DFT results

1. Cs2Hg2CrBr4 in I4/mmm: r2SCAN+rVV10 energy above the convex hull 30 meV atom⁻¹, atomisation energy per atom 2.66 eV atom⁻¹, D_calc 5.79 g/cm3, formation energy E_f calculated with spin–orbit coupling (SOC) -1.228 eV atom⁻¹
2. LaYAu2Ga2 in P-3m1: r2SCAN EFG V_zz (La) -3.86 ×10²¹ V/m², η_Q(La) 0.00, La quadrupolar coupling constant C_Q (absolute value) 19.2 MHz, highest ν_NQR(La) 4.12 MHz, EFG V_zz (Y) 3.16 ×10²¹ V/m², η_Q(Y) 0.00
3. BaMg2In4Ga in R-3m: r2SCAN maximum ρλ over the transport axes 40.3 ×10⁻¹⁶ Ω m²
4. Hf3TiPd2 in P4mm, neutral Pd vacancy (13-fold site), 24-atom cell, from the pure elements: PET-MAD-S 1.6 (machine-learned potential) defect formation energy 2.21 eV
5. BiVO3 in P2_1/c: r2SCAN+U net magnetization 0.00 μ_B/atom
6. Bi2InS4Cl in C2/m, Pb_{Bi}, sublattice concentration 1/6: r2SCAN lattice parameter a 12.55 Å, unit cell dimension b 3.901 Å, cell parameter along the c axis 9.012 Å, average distance from the dopant site to its 3 nearest neighbors 2.770 Å, change in average atomic volume 1.038 %
7. ordered Si0.5Ge0.5 in Pmma: GW (G0W0@HSE06) calculated band gap 1.08 eV; vs experiment: Si0.5Ge0.5 (alloy, amorphous): optical gap 1.43 eV (film, hydrogenated a-Si,Ge:H, about 50 at.% Ge, magnetron sputtered, Tauc plot)
8. hexagonal cobalt monosulfide: r2SCAN S quadrupolar coupling constant C_Q (absolute value) 3.52 MHz, highest ν_NQR(S) 1.89 MHz
9. C6H15ClN2O in P21: r2SCAN+rVV10 46 component of the elastic stiffness tensor in Voigt notation -0.6 GPa
10. CdVSbO6 in P-31c: r2SCAN+SOC SOC-induced valence-band spin splitting 0.00 meV, valence-band spin-splitting coefficient α 0.00 eV Å, spin-splitting energy ΔE (CB) 0.00 meV, conduction-band spin-splitting coefficient α 0.00 eV Å
11. CaPdBi in F-43m: r2SCAN+rVV10 first-neighbor distance r(Ca–Pd) 2.91 Å, first-neighbor distance r(Pd–Bi) 2.91 Å
12. Sr5Cu2O8 in I4/mmm: r2SCAN effective hole mass parallel to the ab plane 0.98 m₀, hole effective mass along the c axis 8.3 m₀
13. CaPtSn in Pnma: r2SCAN maximum phonon wavenumber 212 cm^-1, mean vibrational frequency 127 cm^-1, Debye temperature θ_D from the average phonon frequency 244 K, maximum phonon gap width Δω_max 0 cm^-1, zero-point energy correction 23.6 meV atom⁻¹, constant-volume specific heat (Cv, 298 K) 0.204 J/g·K
14. NbMnCoGa, (110) slab, thickness ≈ 10 Å, Fe substituted for the outermost Co: r2SCAN calculated band gap 0.00 eV
15. Sc2GeO5 in C2/c: r2SCAN shifted to the HSE06 gap refractive index (589 nm, 19° from c) 1.86, refractive index at 589 nm in a direction 15° from the a axis 1.88, refractive index n_b at 589 nm 1.88
16. Ca4SiBi in C2/c: r2SCAN calculated fundamental gap including spin–orbit effects 0.00 eV
17. Pnnm PtGe2(010) on Cmc21 Si2N2O(100): r2SCAN+rVV10 with HSE06 band edges (remark: this method failed a lab check: a barrier's change between two metals on one substrate) Schottky barrier Φ_n 3.65 eV, Schottky barrier Φ_p 3.00 eV
18. Mg2CoWO6 in R3: r2SCAN+U bulk modulus B_0 155 GPa
19. Sr4BiTe2Br in I4/mmm: r2SCAN+rVV10 ΔH_f -1.83 eV atom⁻¹
20. P4/mbm RbAlF4(001)/P6_3/mmc Li3P(0001): r2SCAN+rVV10 interfacial work of separation 0.313 J m-2, shortest distance across the interface 2.03 Å, dipole potential step across the interface -2.65 eV
21. La3IrBr3 in I4_132: r2SCAN+rVV10 average Bader charge of La 1.53 e, average Bader charge of Ir -2.27 e, average Bader charge of Br -0.78 e
22. Nb2PdGa3 in P6_3/mmc: r2SCAN maximum ρλ over the transport axes 35.2 ×10⁻¹⁶ Ω m²
23. K2SiP2 in Ibam, hole transport: HSE06+SOC Seebeck coefficient α for a doping density of 1e+18/cm³ at 900 K 710 μV K⁻¹, Seebeck coefficient α for a doping density of 1e+19/cm³ at 900 K 512 μV K⁻¹, Seebeck coefficient α for a doping density of 1e+20/cm³ at 900 K 314 μV K⁻¹, Seebeck coefficient α for a doping density of 1e+21/cm³ at 900 K 122 μV K⁻¹
24. Cu2HfTe2S in C2/m: r2SCAN shifted to the HSE06 gap refractive index n_b at 589 nm 3.65, refractive index at 589 nm in a direction 22° from the a axis 3.65, refractive index (589 nm, 13° from c) 4.14